Calculated properties

Formula; Space group; Theory; Result
Fe4PtZr; F-43m, no. 216; r2SCAN; "distance to the convex hull 116 meV atom⁻¹; atomization energy per atom 5.29 eV per atom; N(E_F) 0.93 per eV per atom; γ_bare 13.20 mJ/(mol K²); density 10.22 g/cc; formation energy per atom including spin-orbit coupling -0.284 eV per atom"
InMgRhTi; P4mm, no. 99; r2SCAN; "distance to the convex hull 17 meV atom⁻¹; atomization energy per atom 4.07 eV per atom; N(E_F) 0.25 per eV per atom; γ_bare 2.32 mJ/(mol K²); density 6.80 g/cc"
Co4TaZn; F-43m, no. 216; r2SCAN; "distance to the convex hull 105 meV atom⁻¹; atomization energy per atom 4.76 eV per atom; N(E_F) 1.04 per eV per atom; γ_bare 14.70 mJ/(mol K²); density 10.89 g/cc; formation energy per atom including spin-orbit coupling -0.040 eV per atom"
Al2PdY6; P42/mnm, no. 136; r2SCAN; "distance to the convex hull 71 meV atom⁻¹; atomization energy per atom 4.37 eV per atom; N(E_F) 0.77 per eV per atom; γ_bare 16.29 mJ/(mol K²); density 4.81 g/cc"
Ba3Ge4Mg4; Immm, no. 71; r2SCAN; "distance to the convex hull 57 meV atom⁻¹; atomization energy per atom 3.14 eV per atom; N(E_F) 0.07 per eV per atom; γ_bare 1.9 mJ/(mol K²); density 4.55 g/cc"
Ca2Ga4Pd3Pt; P-4m2, no. 115; r2SCAN; "distance to the convex hull 29 meV atom⁻¹; atomization energy per atom 4.15 eV per atom; N(E_F) 0.50 per eV per atom; γ_bare 11.8 mJ/(mol K²); density 7.78 g/cc; formation energy per atom including spin-orbit coupling -0.794 eV per atom"
AuIr5S8; F-43m, no. 216; r2SCAN; "distance to the convex hull 135 meV atom⁻¹; atomization energy per atom 4.83 eV per atom; N(E_F) 0.40 per eV per atom; γ_bare 13.0 mJ/(mol K²); density 9.49 g/cc; formation energy per atom including spin-orbit coupling -0.355 eV per atom"
Br8Hg2V3; C2/m, no. 12; r2SCAN+U+rVV10; "distance to the convex hull 159 meV atom⁻¹; N(E_F) 0.33 per eV per atom; γ_bare 10.1 mJ/(mol K²); density 4.68 g/cc; formation energy per atom including spin-orbit coupling -0.813 eV per atom"
CuPdSc; Cmcm, no. 63; r2SCAN; "distance to the convex hull 43 meV atom⁻¹; atomization energy per atom 4.59 eV per atom; N(E_F) 0.64 per eV per atom; γ_bare 4.53 mJ/(mol K²); density 7.30 g/cc"
HfSb5Y3; P63/mcm, no. 193; r2SCAN+rVV10; "distance to the convex hull 86 meV atom⁻¹; atomization energy per atom 4.76 eV per atom; N(E_F) 0.38 per eV per atom; γ_bare 8.10 mJ/(mol K²); density 7.57 g/cc; formation energy per atom including spin-orbit coupling -1.022 eV per atom"
Mg9In2Bi; P4/mmm; r2SCAN; "distance to the convex hull 29 meV atom⁻¹; atomization energy per atom 1.99 eV per atom; N(E_F) 0.38 per eV per atom; γ_bare 10.8 mJ/(mol K²); density 3.99 g/cc; formation energy per atom including spin-orbit coupling -0.106 eV per atom"
Sr3IrGa; Pmmn; r2SCAN; "distance to the convex hull 110 meV atom⁻¹; atomization energy per atom 3.37 eV per atom; N(E_F) 0.61 per eV per atom; γ_bare 7.15 mJ/(mol K²); density 5.51 g/cc; formation energy per atom including spin-orbit coupling -0.285 eV per atom"
Ce3K3Se8Sn; R-3m, no. 166; r2SCAN+rVV10; "distance to the convex hull 44 meV atom⁻¹; atomization energy per atom 4.39 eV per atom; N(E_F) 0.83 per eV per atom; γ_bare 29.4 mJ/(mol K²); density 4.46 g/cc; formation energy per atom including spin-orbit coupling -1.666 eV per atom"
BiLiPd6; P4/mmm, no. 123; r2SCAN; "distance to the convex hull 22 meV atom⁻¹; atomization energy per atom 3.81 eV per atom; N(E_F) 0.61 per eV per atom; γ_bare 11.44 mJ/(mol K²); density 11.2 g/cc; formation energy per atom including spin-orbit coupling -0.223 eV per atom"
InY2Zn16; R3m, no. 160; r2SCAN; "distance to the convex hull 11 meV atom⁻¹; atomization energy per atom 2.07 eV per atom; N(E_F) 0.18 per eV per atom; γ_bare 8.2 mJ/(mol K²); density 7.36 g/cc"
IrZn6; Fm-3m, no. 225; r2SCAN; "distance to the convex hull 49 meV atom⁻¹; atomization energy per atom 2.44 eV per atom; N(E_F) 0.30 per eV per atom; γ_bare 4.90 mJ/(mol K²); density 9.28 g/cc; formation energy per atom including spin-orbit coupling -0.159 eV per atom"
Mn2Te3; C2/m, no. 12; r2SCAN+rVV10; "distance to the convex hull 13 meV atom⁻¹; atomization energy per atom 3.35 eV per atom; N(E_F) 0.31 per eV per atom; γ_bare 3.65 mJ/(mol K²); density 6.20 g/cc; formation energy per atom including spin-orbit coupling -0.458 eV per atom"
CaNSr; P3m1, no. 156; r2SCAN+rVV10; "distance to the convex hull 22 meV atom⁻¹; atomization energy per atom 3.79 eV per atom; N(E_F) 0.27 per eV per atom; γ_bare 1.89 mJ/(mol K²); density 2.97 g/cc"
Hf3Ni2Zn; P4/mmm, no. 123; r2SCAN; "distance to the convex hull 100 meV atom⁻¹; atomization energy per atom 5.29 eV per atom; N(E_F) 0.86 per eV per atom; γ_bare 12.18 mJ/(mol K²); density 12.1 g/cc; formation energy per atom including spin-orbit coupling -0.320 eV per atom"
In5Pt; I4/mcm, no. 140; r2SCAN; "distance to the convex hull 39 meV atom⁻¹; atomization energy per atom 3.22 eV per atom; N(E_F) 0.19 per eV per atom; γ_bare 2.64 mJ/(mol K²); density 9.20 g/cc; formation energy per atom including spin-orbit coupling -0.263 eV per atom"
La5Sc4In4; I4/m; r2SCAN; "distance to the convex hull 40 meV atom⁻¹; atomization energy per atom 3.91 eV per atom; N(E_F) 0.67 per eV per atom; γ_bare 20.7 mJ/(mol K²); density 5.50 g/cc"
Hf3N2Zr; P-3m1, no. 164; r2SCAN; "distance to the convex hull 8 meV atom⁻¹; atomization energy per atom 7.08 eV per atom; N(E_F) 0.72 per eV per atom; γ_bare 10.14 mJ/(mol K²); density 11.53 g/cc; formation energy per atom including spin-orbit coupling -1.360 eV per atom"
Nb5RhTi2; Pbam, no. 55; r2SCAN; "distance to the convex hull 67 meV atom⁻¹; atomization energy per atom 6.05 eV per atom; N(E_F) 1.19 per eV per atom; γ_bare 22.40 mJ/(mol K²); density 8.08 g/cc"
Cu4MgScSn2; P4/mmm, no. 123; r2SCAN; "distance to the convex hull 132 meV atom⁻¹; atomization energy per atom 3.66 eV per atom; N(E_F) 0.25 per eV per atom; γ_bare 4.72 mJ/(mol K²); density 7.26 g/cc; formation energy per atom including spin-orbit coupling -0.177 eV per atom"